First-principles data

When tetragonal Pt2AuAl (P4/mmm, no. 123) is calculated with r²SCAN, the ε2 at 3 eV excluding the intraband (Drude) term is 14 and the ε2 at 5 eV excluding the intraband (Drude) term is 7.4.